At the r2SCAN level, HfCrSi [Pnma] shows a unit cell volume (Z = 4) of 190.0 Å³ and a volume per atom of 15.83 Å³. According to HSE06+D3(BJ), Hg4Br5ClI2 [Fmm2] has a unit cell volume of 1589 Å³, a number of formula units Z of 4 and a volume per atom of 33.10 Å³. According to PET-OMAD-S (machine-learned potential), MgSiN2 [P3m1] has a unit cell volume (4 atoms) of 43.56 Å³. At the PET-MAD-S 1.6 (machine-learned potential) level, Sn [R-3] shows a unit cell volume (hexagonal axes) of 757.8 Å³, a number of atoms in the cell of 24 and a volume per atom of 31.58 Å³. At the r2SCAN level, FePbGe [P4/mbm] shows a unit cell volume (Z = 4) of 227.6 Å³. At the r2SCAN level, Sc4GaAsTe2 [P2/m] shows a unit cell volume of 186.0 Å³ and a number of atoms in the cell of 8. According to PBE, ScAl5N6 [R32] has a unit cell volume (hexagonal axes, Z = 3) of 379.8 Å³. According to rev-vdW-DF2, In2Se2S [R3m] has a unit cell volume (hexagonal axes, 15 atoms) of 396.1 Å³.